## In3GaP3As [Cm]
GGA-PBEsol results
frequency of the lowest Γ-point optical mode (negative values denote imaginary frequencies): 47.11 1/cm

## BaPr₂PtO₅ [P4/mbm, #127]
r²SCAN results
enthalpy of formation: -2.83 eV per atom